Calculated properties

According to r2SCAN, intermetallic SrCu5In (I-4m2) has a ΔH_f of -0.03 eV atom⁻¹.